Formula & Space group & Case & Method & Remark & Computed band-gap energy [eV] & observed \\
\hline
O7SrTe2 & P2_12_12_1, no. 19 & - & HSE06 & - & 3.43 & - \\
Cl6HoK2Li & P2_1/c, no. 14 & - & HSE06 & 4f levels left out & 6.88 & - \\
BaO56P4W16 & C2/m, no. 12 & - & r2SCAN+U & - & 0.00 & - \\
As4SiSnZn2 & I-42m, no. 121 & - & HSE06 & - & 0.74 & - \\
HfVS3Te & P3m1 & -3% biaxial strain in the (0001) plane & rev-vdW-DF2 & - & 0.00 & - \\
TaNbCu3Al3 & P4mm & -3% biaxial strain in the (001) plane & HSEsol & - & 0.00 & - \\
Co2Sn5Y4 & C2/m, no. 12 & under biaxial strain of -1% in the (010) plane & HSE06 & - & 0.00 & - \\
AlC3Ta4 & P6_3/mmc, no. 194 & - & r2SCAN & - & 0.00 & band gap = 0 eV (β, metallic, no gap) \\
N6Na3PaU2 & C2/m, no. 12 & - & HSE06 & - & 3.00 & - \\
Br3N3W2 & Pm, no. 6 & - & HSE06 & - & 0.00 & - \\
EuO16Sn12Sr3 & P-6, no. 174 & - & HSE06 & - & 1.77 & - \\
BaAg2O2 & I41/amd & - & HSE06 & - & 3.06 & - \\